{"compound": "Nb5Ta6Ti", "space_group": "Immm, orthorhombic", "method": "r²SCAN", "average Bader charge of Ti [e]": 1.04, "average Bader charge of Ta [e]": -0.20, "average Bader charge of Nb [e]": 0.04}